Simulation summary

At the DFT-r2SCAN level, Fe23B3C3 (R3m) shows a total magnetic moment of 57.36 μB/formula unit.

At the DFT-r2SCAN level, EuRu2GeAs (I4mm) shows a total magnetic moment of 6.80 μB/formula unit.

At the DFT-r2SCAN level, Gd3Cu3Sb4 (I-43d) (remark: the magnetic order is undecided) shows a total magnetic moment of 7.0 μB/formula unit.

According to DFT-r2SCAN, KReF6 (R-3m) has a total magnetic moment of 2.0 μB/formula unit.

According to r2SCAN+rVV10, trigonal BaSi2 (P-3m1) has a total magnetic moment of 0.00 μB/formula unit.

According to DFT-r2SCAN, diprotactinium pentoxide (Pbam) has a total magnetic moment of 0.00 μB/formula unit.

According to DFT-r2SCAN, K2Ag4In3 (C2/m) has a total magnetic moment of 0.00 μB/formula unit.

At the DFT-HSE06 level, Na2MnTe2 (Ibam) shows a total magnetic moment of 0.00 μB/formula unit.

According to DFT-r2SCAN, ZrNi8BeSi4 (I4/mcm) has a total magnetic moment of 0.00 μB/formula unit.

At the DFT-r2SCAN level, BaNiZnBr6 (P312) (remark: another spin order may be lower) shows a total magnetic moment of 2.00 μB/formula unit.

According to r2SCAN+rVV10, Si2O3Cl2 (P321) has a total magnetic moment of 0.00 μB/formula unit.

According to r2SCAN+rVV10, BiSbS (Pmmn) has a total magnetic moment of 0.00 μB/formula unit.